{"formula": "RbSrTlCl₆", "sg": "No. 149", "case": "keeping the CsSrTlCl₆ lattice", "xc": "GGA-PBEsol", "remark": "without LO-TO splitting", "highest Γ-point phonon frequency [cm-1]": 230}
{"formula": "Na₈CeSi₆O₁₈", "sg": "No. 166", "case": "hole-type charge carriers", "xc": "r2SCAN with spin–orbit coupling", "remark": "The holes are so heavy that they may hop rather than move in bands, which the calculation assumes", "S (900 K, doping 1e+18 cm⁻³) [μV/K]": 851, "S (900 K, doping 1e+19 cm⁻³) [μV/K]": 653, "S (900 K, doping 1e+20 cm⁻³) [μV/K]": 454, "S (900 K, doping 1e+21 cm⁻³) [μV/K]": 256}
{"formula": "iodosodalite (Na₄Al₃Si₃O₁₂I)", "case": "for T = 600 K", "xc": "r²SCAN", "third-order force as a percentage of the second-order force for classical thermal displacements": 20, "four-phonon scattering as a percentage of all scattering of heat-carrying phonons": 26, "off-diagonal contribution to lattice thermal conductivity in percent": 51}
{"formula": "amorphous Al54Si23Sr23 oxide", "xc": "r²SCAN", "remark": "a learned potential made the glass", "formation energy E_f [eV/atom]": -3.153}
{"formula": "Ba₃ReO₅Cl₂", "sg": "No. 63", "xc": "r²SCAN", "Re-site μ_spin magnitude (incl. SOC) [Bohr magnetons]": 0.33}
{"formula": "Ba₃Ga₂Sb₄", "sg": "No. 12", "xc": "r2SCAN+rVV10", "stiffness matrix element C46 [GPa]": -1.8}
{"formula": "Sc₃IrGa₃Sn₂", "sg": "No. 189", "xc": "r²SCAN", "volume-normalized absorption cross section of a small nanosphere in water (400–700 nm) [μm²/μm³]": 9.0, "volume-normalized absorption cross section of a small nanosphere in water (700–1350 nm) [μm²/μm³]": 3.1}
{"formula": "ordered ZrSb₀.₅P₀.₅", "sg": "No. 194", "xc": "r²SCAN", "density [g/cm³]": 6.53, "energy relative to the most stable decomposition products [meV/atom]": -103, "cohesive energy (E_coh) [eV/atom]": 5.62, "Fermi-level density of states [per eV per atom]": 0.25}